Simulation summary

Compound & Symmetry & System & Theory & Remark & Result & experiment \\
\hline
Cs2Pb2Si3O9 & R3 & - & r²SCAN & - & volume 20.1 Å^3/atom & - \\
silicon–germanium with 39% germanium content, grown at 880 °C and doped with gallium to 10^19.33 atoms/cm³ & - & - & VASP (PBEsol with hybrid band edges) & - & log₁₀ of the hole density in cm⁻³ 19.33; log10 of the compensating charge concentration in cm⁻³ 12.56; dopant supersaturation -0.338 eV & - \\
CdSiTeO6 & P312, no. 149 & - & a calculation of effective masses (r2SCAN on HSE06's structure, without spin-orbit coupling) & - & hole effective mass in the lightest direction 2.41 m_0; maximum eigenvalue of the hole effective-mass tensor 3.95 m_0; separation ΔE between the top valence band and the next lower band at the hole band edge 0.16 eV; smallest splitting between the lowest and next conduction bands near the conduction band minimum 3.47 eV; minimum splitting between the top two valence bands near the VBM 0.03 eV & - \\
zinc-blende GaP & F-43m & on the lattice of AlP & SCAN & - & directionally averaged hole effective mass (harmonic mean) 0.215 m_0 & unstrained GaP (F-43m): hole mass 0.5 m_e (298 K) \\
wurtzite BN & - & under 7.5 GPa pressure & GFN1-xTB (tight binding) & - & average electron effective mass 1.08 m_0 & - \\
RbNaBr2 & P4/mmm, no. 123 & - & DFT-LDA & doubtful: the cell and its end members may not have kept one structure & ΔE_mix vs. Fm-3m NaBr and Fm-3m RbBr 82.78 meV/atom & - \\
calcite (CaCO3) & - & +0.8% biaxial strain parallel to (0001) & GGA-PBEsol & - & lowest zone-center optical phonon frequency (negative if imaginary) 99.07 cm^-1; isotropic average of the lattice thermal conductivity tensor at 300 K 3.190 W/(m K); lattice thermal conductivity parallel to c (300 K) 3.172 W/(m K); orientation-averaged phonon thermal conductivity at 300 K for isotopically pure material 3.200 W/(m K) & unstrained CaCO3 (calcite, R-3c): thermal conductivity 4.5 W/(m K) (ceramic, 298 K), thermal conductivity 5.4 W/(m K) (along c, 300 K) \\
Ca3Cu7Al2 & R-3m, no. 166 & - & r²SCAN & - & theoretical density 5.19 g/cm³; cohesive energy Ec 3.58 eV/atom; total DOS at the Fermi energy 0.38 per eV per atom & - \\
Cs2KMnF6 & I4/mmm & - & GGA-PBE & - & theoretical density 4.03 g/cm³; E_hull (compound itself excluded from the hull) -8 meV/atom; cohesive energy Ec 4.04 eV/atom & density 4.24 g/cm³ (powder, pycnometry) \\
CsGeBr2Cl & Cmcm, no. 63 & gap: G0W0, wavelength: 589, thickness: 500 & r2SCAN+rVV10 with independent particles and G0W0's gap, at 589 nm & - & real part of the refractive index at 589 nm (provided the direct gap exceeds the photon energy) 2.09; birefringence Δn at 589 nm for a photon energy below the direct gap 0.084 & - \\
YH2Br & P21/m, no. 11 & - & r2SCAN+rVV10 & - & total magnetic moment per atom 0.00 μ_B/atom & - \\
Mg3CrS4 & I4/mcm, no. 140 & - & HSE & - & maximum local magnetic moment 3.49 Bohr magnetons; μ0M 0.00 T; magnetic energy difference ΔE = E_other − EFM (lowest-energy other order) -5 meV per magnetic atom & - \\
La2Ru2I & P63/mmc, no. 194 & - & r2SCAN+rVV10, from the Fermi surface & - & direction-averaged plasma frequency 1.85 eV & - \\
fcc Ag & - & -1.5% biaxial strain parallel to (001) & EAM (force field) & - & ΔE vs. the undeformed cell 2.471 meV/atom; mean biaxial stress (tension positive) -1.620 GPa & - \\
scheelite-type BaMoO4 & I41/a, no. 88 & - & G0W0@r2SCAN, before the exciton & - & computed fundamental gap from G0W0 without electron–hole interaction 6.61 eV & - \\
CeMnO3 & Pnma & - & r2SCAN+U & - & formation enthalpy -3.00 eV/atom & - \\
PaBeC & Cmcm, no. 63 & - & r²SCAN & - & total magnetic moment per atom 0.00 μ_B/atom & - \\
TiTaNb2 & P4mm, no. 99 & using the TiTaW2 cell parameters & GGA-PBEsol & - & phonon-induced electrical resistivity parallel to the basal plane at 300 K 31.70 μΩ·cm; phonon-limited resistivity along the c axis at 300 K 41.06 μΩ·cm; electron-phonon coupling strength λ 1.669; conduction-electron mean free path at 300 K 1.534 nm & - \\
K2Li2(SeO3)(SeO4) & Pc & - & at 0 K, r2SCAN & - & maximum rij^S 2.62 pm/V; clamped (n³r)_max 9.4 pm/V; maximum clamped EO figure of merit n³r/εr (εr in the field direction) 1.72 pm/V & - \\
ThBeSn & I41md, no. 109 & - & r²SCAN & - & theoretical density 8.81 g/cm³; E_hull (compound itself excluded from the hull) -1 meV/atom; cohesive energy Ec 4.80 eV/atom; total DOS at the Fermi energy 0.08 per eV per atom & - \\
Ba4TeS3 & Pm-3m, no. 221 & - & revPBE & - & formation enthalpy -2.11 eV/atom & - \\
rhombohedral CsGeCl3 & - & - & r2SCAN+rVV10 & - & mean refractive index change per unit pressure 138.99 10⁻³ per GPa; max. stress optical coefficient (SOC) 70.12 per TPa; maximum acousto-optic figure of merit M2 for longitudinal waves 394.39 10⁻¹⁵ s³/kg; maximum n⁷p²/(ρv) for Brillouin scattering 6034 10⁻⁹ m² s/kg & - \\
Zr5Ti3Mo2Cu2 & P4/mmm, no. 123 & - & r²SCAN & - & volume 18.2 Å^3/atom & - \\
NbZr3O8 & I4/mmm, no. 139 & - & GGA-PBE & - & lowest zone-center optical phonon frequency (negative if imaginary) -201.4 cm^-1 & - \\